{"formula": "Li2AgNbS4", "sg": "Pmn21, no. 31", "xc": "r²SCAN", "b-axis hole effective mass [m0]": 2.8, "effective hole mass along the crystallographic c axis [m0]": 3.0, "hole effective mass along [100] [m0]": 5.2}